DFT results

r²SCAN+rVV10 gives I4/mmm Gd2BiO2 (103) on Fm-3m MgO (100) a shortest distance across of 2.05 Å and an interface dipole of 0.911 eV.
r²SCAN+rVV10 predicts that Pbam Pb3O4 (100) on I-42d SiO2 (001) has a shortest distance across of 1.63 Å and an interface dipole of -4.13 eV.
r²SCAN+rVV10 gives P41212 SiO2 (100) on Pnma Ca2SiO4 (100) a shortest distance across of 1.65 Å.
r²SCAN+rVV10 predicts that Im-3m Na (100) on Fm-3m CdO (100) has a shortest distance across of 2.24 Å and an interface dipole of -1.03 eV.
r²SCAN+rVV10 predicts that R-3m Bi (01-12) on Ia-3 Lu2O3 (100) has a shortest distance across of 2.12 Å and an interface dipole of 1.63 eV.
r²SCAN+rVV10 predicts that I-42m Zr3GeO8 (101) on P-4m2 HgCdTe2 (100) [zincblende (110)] has a shortest distance across of 2.23 Å.
r²SCAN+rVV10 gives P6/mmm SrPd5 (0001) on P63/mmc MoS2 (0001) a shortest distance across of 2.26 Å and an interface dipole of -0.94 eV.
r²SCAN+rVV10 predicts that Cmcm HfGe2 (010) on F-43m GaSb (100) has a shortest distance across of 2.73 Å and an interface dipole of -0.35 eV.
r²SCAN+rVV10 predicts that P-3m1 Ta2C(0001) on Fddd RuGa2(001) has a shortest distance across of 2.57 Å and an interface dipole of 0.69 eV.
r²SCAN+rVV10 predicts that P-62m Pd2Si(10-10) on Pnma Ba3GeO(010) has a shortest distance across of 1.64 Å and an interface dipole of 2.48 eV.
r²SCAN+rVV10 predicts that Im-3m Nb(110) on C2/c YNbO4(010) has a shortest distance across of 2.13 Å and an interface dipole of 0.380 eV.
r²SCAN+rVV10 predicts that Fm-3m PbS (110) on Pn-3m Cu2O (110) has a shortest distance across of 2.12 Å.
r²SCAN+rVV10 predicts that I4/mcm Nb5Si3 (110) on Pnma YAlO3 (100) has a shortest distance across of 1.97 Å and an interface dipole of 0.805 eV.
r²SCAN+rVV10 predicts that Fm-3m TiN (100) on Fm-3m CaS (100) has a shortest distance across of 2.88 Å and an interface dipole of 0.0815 eV.
r²SCAN+rVV10 predicts that Cmcm ScGe2 (010) on Fd-3m C (100) has a shortest distance across of 1.99 Å.
r²SCAN+rVV10 gives P-4m2 HgCdTe2(001) [zincblende (100)] on Pnma Ca2Si(100) a shortest distance across of 2.46 Å.
r²SCAN+rVV10 predicts that Pm-3m BaNbO3 (111) on C2/c Ta2O5 (100) has a shortest distance across of 2.01 Å and an interface dipole of -0.243 eV.
r²SCAN+rVV10 gives Fm-3m Pt(110) on P2/c LuTaO4(010) a shortest distance across of 2.07 Å and an interface dipole of 0.464 eV.
r²SCAN+rVV10 gives P4/mbm Ta3B2 (110) on Pnma YScO3 (100) a shortest distance across of 2.09 Å and an interface dipole of 2.08 eV.
r²SCAN+rVV10 predicts that P-6m2 WC (10-10) on Pm-3m SrTiO3 (110) has a shortest distance across of 1.41 Å and an interface dipole of 1.56 eV.
r²SCAN+rVV10 predicts that P-62m TaN (11-20) on P3121 Te (10-10) has a shortest distance across of 2.99 Å.
r²SCAN+rVV10 gives Fm-3m ZrN(100) on Fm-3m Tl2PtCl6(100) a shortest distance across of 2.68 Å and an interface dipole of -2.88 eV.
r²SCAN+rVV10 predicts that P6422 TaSi2 (10-10) on P-43m Cu3TaSe4 (110) has a shortest distance across of 2.33 Å and an interface dipole of -1.11 eV.
r²SCAN+rVV10 predicts that Fm-3m TiC(100) on Ibam SiSe2(010) has a shortest distance across of 2.98 Å and an interface dipole of 0.548 eV.
r²SCAN+rVV10 predicts that Pm-3n W(110) on Pa-3 MgTe2(110), fit 2 has a shortest distance across of 2.71 Å and an interface dipole of -0.388 eV.
r²SCAN+rVV10 predicts that I4/mcm CuAl2(110) on Fm-3m YN(100) has a shortest distance across of 1.91 Å and an interface dipole of 1.97 eV.
r²SCAN+rVV10 predicts that Fm-3m NbN (100) on P212121 ZnO2H2 (001) has a shortest distance across of 2.10 Å and an interface dipole of -0.172 eV.
r²SCAN+rVV10 gives P4/mmm MnIr (110) on I41md NbP (001) a shortest distance across of 2.41 Å.
r²SCAN+rVV10 predicts that P63/mmc C (0001) on R-3m CuGaO2 (01-12) has a shortest distance across of 2.98 Å and an interface dipole of -0.32 eV.
r²SCAN+rVV10 gives Pn-3m SiC2N4 (111) on P63/mmc GaS (0001) a shortest distance across of 2.32 Å.
r²SCAN+rVV10 predicts that Fm-3m YP (100) on P-4m2 HgCdTe2 (001) [zincblende (100)] has a shortest distance across of 2.60 Å and an interface dipole of -0.615 eV.
r²SCAN+rVV10 predicts that R-3m PdCoO2 (0001) on Pnma YScO3 (110) has a shortest distance across of 2.00 Å and an interface dipole of 1.41 eV.